Simulation summary

1. As4SeS2 [R-3m]: r²SCAN+D4 magnetic moment per formula unit 0.00 μB
2. CoV intermetallic [Pm3̄m]: SCAN magnetic moment per formula unit 1.98 μB